DFT (r2SCAN) predicts that Sc6Ir5Au [Cmmm] has a Sc 3d PDOS at E_F (states/eV/Sc atom) of 0.25, an Ir 5d PDOS at E_F (states/eV/Ir atom) of 0.36 and an Au 5d PDOS at E_F (states/eV/Au atom) of 0.14.
DFT (r2SCAN) gives La4Pt3Si [Pmm2] a La 5d PDOS at E_F (states/eV/La atom) of 0.77, a La 4f PDOS at E_F (states/eV/La atom) of 0.088, a Pt 5d PDOS at E_F (states/eV/Pt atom) of 0.11 and a Si 3p PDOS at E_F (states/eV/Si atom) of 0.36.
r2SCAN+rVV10 predicts that Sr2CaAl2Sb4 [C2/m] has a Sr 4d PDOS at E_F (states/eV/Sr atom) of 0.014, a Ca 3d PDOS at E_F (states/eV/Ca atom) of 0.005, an Al 3p PDOS at E_F (states/eV/Al atom) of 0.013, a Sb 5s PDOS at E_F (states/eV/Sb atom) of 0.002 and a Sb 5p PDOS at E_F (states/eV/Sb atom) of 0.029.
r2SCAN+U predicts that Ca2LaTi2O7 [I4/mmm] has a Ca 3d PDOS at E_F (states/eV/Ca atom) of 0.011, a La 5d PDOS at E_F (states/eV/La atom) of 0.042, a La 4f PDOS at E_F (states/eV/La atom) of 0.039, a Ti 3d PDOS at E_F (states/eV/Ti atom) of 0.38 and an O 2p PDOS at E_F (states/eV/O atom) of 0.017.
DFT (r2SCAN) predicts that CaRhSn5 [P4/mmm] has a Ca 3d PDOS at E_F (states/eV/Ca atom) of 0.13, a Rh 4d PDOS at E_F (states/eV/Rh atom) of 0.37, a Sn 5s PDOS at E_F (states/eV/Sn atom) of 0.072 and a Sn 5p PDOS at E_F (states/eV/Sn atom) of 0.25.
DFT (r2SCAN) predicts that La2RhAu3 [Pmm2] has a La 5d PDOS at E_F (states/eV/La atom) of 0.75, a La 4f PDOS at E_F (states/eV/La atom) of 0.077, a Rh 4d PDOS at E_F (states/eV/Rh atom) of 0.45 and an Au 5d PDOS at E_F (states/eV/Au atom) of 0.073.
DFT (r2SCAN) gives Ca3Ga3Ge2 [Cmcm] a Ca 3d PDOS at E_F (states/eV/Ca atom) of 0.32, a Ga 4s PDOS at E_F (states/eV/Ga atom) of 0.026, a Ga 4p PDOS at E_F (states/eV/Ga atom) of 0.29, a Ge 4s PDOS at E_F (states/eV/Ge atom) of 0.024 and a Ge 4p PDOS at E_F (states/eV/Ge atom) of 0.13.
DFT (r2SCAN) predicts that CeMn4Al8 [I4/mmm] has a Ce 5d PDOS at E_F (states/eV/Ce atom) of 0.28, a Ce 4f PDOS at E_F (states/eV/Ce atom) of 2.24, a Mn 3d PDOS at E_F (states/eV/Mn atom) of 0.50 and an Al 3p PDOS at E_F (states/eV/Al atom) of 0.13.
DFT (r2SCAN) predicts that NdCo3P2 [Pmmn] has a Nd 5d PDOS at E_F (states/eV/Nd atom) of 0.45, a Co 3d PDOS at E_F (states/eV/Co atom) of 0.59 and a P 3p PDOS at E_F (states/eV/P atom) of 0.20.
DFT (r2SCAN) gives MgTi5Zn6 [Immm] a Ti 3d PDOS at E_F (states/eV/Ti atom) of 0.74 and a Zn 3d PDOS at E_F (states/eV/Zn atom) of 0.011.
DFT (r2SCAN) predicts that Sc4Fe2In5 [P2/m] has a Sc 3d PDOS at E_F (states/eV/Sc atom) of 0.70, a Fe 3d PDOS at E_F (states/eV/Fe atom) of 0.69, an In 5s PDOS at E_F (states/eV/In atom) of 0.033 and an In 5p PDOS at E_F (states/eV/In atom) of 0.40.
DFT (r2SCAN) gives Mg3Au4Al2 [C2/m] an Au 5d PDOS at E_F (states/eV/Au atom) of 0.057 and an Al 3p PDOS at E_F (states/eV/Al atom) of 0.40.
DFT (r2SCAN) gives Sc5RhIr4 [P4/mmm] a Sc 3d PDOS at E_F (states/eV/Sc atom) of 0.10, a Rh 4d PDOS at E_F (states/eV/Rh atom) of 0.25 and an Ir 5d PDOS at E_F (states/eV/Ir atom) of 0.22.
DFT (r2SCAN) gives BaSrPt4Sn2 [P-6m2] a Ba 5d PDOS at E_F (states/eV/Ba atom) of 0.31, a Sr 4d PDOS at E_F (states/eV/Sr atom) of 0.24, a Pt 5d PDOS at E_F (states/eV/Pt atom) of 0.26, a Sn 5s PDOS at E_F (states/eV/Sn atom) of 0.041 and a Sn 5p PDOS at E_F (states/eV/Sn atom) of 0.58.
DFT (r2SCAN) gives BaLaCu2Si2 [P-3m1] a Ba 5d PDOS at E_F (states/eV/Ba atom) of 0.18, a La 5d PDOS at E_F (states/eV/La atom) of 0.32, a La 4f PDOS at E_F (states/eV/La atom) of 0.061, a Cu 3d PDOS at E_F (states/eV/Cu atom) of 0.12 and a Si 3p PDOS at E_F (states/eV/Si atom) of 0.53.
DFT (r2SCAN) predicts that Sr2InSnO6 [P2_1/c] has a Sr 4d PDOS at E_F (states/eV/Sr atom) of 0.057, an In 5s PDOS at E_F (states/eV/In atom) of 0.006, an In 5p PDOS at E_F (states/eV/In atom) of 0.010, a Sn 5s PDOS at E_F (states/eV/Sn atom) of 0.003, a Sn 5p PDOS at E_F (states/eV/Sn atom) of 0.007 and an O 2p PDOS at E_F (states/eV/O atom) of 1.05.
DFT (r2SCAN) predicts that YAu8 [I4/mmm] has an Y 4d PDOS at E_F (states/eV/Y atom) of 0.54 and an Au 5d PDOS at E_F (states/eV/Au atom) of 0.092.
DFT (r2SCAN) gives BaLaMg2Ru [P4/mmm] a Ba 5d PDOS at E_F (states/eV/Ba atom) of 1.20, a La 5d PDOS at E_F (states/eV/La atom) of 0.82, a La 4f PDOS at E_F (states/eV/La atom) of 0.17 and a Ru 4d PDOS at E_F (states/eV/Ru atom) of 0.59.
DFT (r2SCAN) predicts that CaCuSn2 [Immm] has a Ca 3d PDOS at E_F (states/eV/Ca atom) of 0.24, a Cu 3d PDOS at E_F (states/eV/Cu atom) of 0.074, a Sn 5s PDOS at E_F (states/eV/Sn atom) of 0.049 and a Sn 5p PDOS at E_F (states/eV/Sn atom) of 0.31.
DFT (r2SCAN) predicts that ScHf4S8 [R-3m] has a Sc 3d PDOS at E_F (states/eV/Sc atom) of 0.61, a Hf 5d PDOS at E_F (states/eV/Hf atom) of 0.61 and a S 3p PDOS at E_F (states/eV/S atom) of 0.082.
DFT (r2SCAN) predicts that Ba3Ga2SnGe [Imm2] has a Ge 4p PDOS at E_F (states/eV/Ge atom) of 0.15.
r2SCAN+rVV10 predicts that Sr2Pd3InSb4 [P-4m2] has a Sr 4d PDOS at E_F (states/eV/Sr atom) of 0.18, a Pd 4d PDOS at E_F (states/eV/Pd atom) of 0.31, an In 5s PDOS at E_F (states/eV/In atom) of 0.071, an In 5p PDOS at E_F (states/eV/In atom) of 0.071, a Sb 5s PDOS at E_F (states/eV/Sb atom) of 0.049 and a Sb 5p PDOS at E_F (states/eV/Sb atom) of 0.41.
DFT (r2SCAN) gives CaIrPdGe2 [I-4m2] a Ca 3d PDOS at E_F (states/eV/Ca atom) of 0.32, an Ir 5d PDOS at E_F (states/eV/Ir atom) of 0.87, a Pd 4d PDOS at E_F (states/eV/Pd atom) of 0.46, a Ge 4s PDOS at E_F (states/eV/Ge atom) of 0.034 and a Ge 4p PDOS at E_F (states/eV/Ge atom) of 0.39.
DFT (r2SCAN) predicts that Sc6SnSe3S2 [C2/m] has a Sc 3d PDOS at E_F (states/eV/Sc atom) of 0.69, a Sn 5s PDOS at E_F (states/eV/Sn atom) of 0.004, a Sn 5p PDOS at E_F (states/eV/Sn atom) of 0.13, a Se 4p PDOS at E_F (states/eV/Se atom) of 0.052 and a S 3p PDOS at E_F (states/eV/S atom) of 0.030.